Simulation summary

- HfTaNbIr in F$\bar{4}$3m: PET-OMAD-S (machine-learned potential) cell volume V 272.0 Å³, number of formula units Z 4, volume per atom 17.00 Å³
- SrCuGa in P63/mmc: BEEF-vdW unit-cell volume 148.6 Å³, number of formula units Z 2, volume per atom 24.77 Å³
- TiNi$_2$In$_5$ in I4/mmm: DFT-r2SCAN unit cell volume (16 atoms) 289.0 Å³, volume per atom 18.06 Å³
- CaCdSn in P6$_3$mc: rMS-RPBEl cell volume 162.1 Å³, number of formula units Z 2, volume per atom 27.02 Å³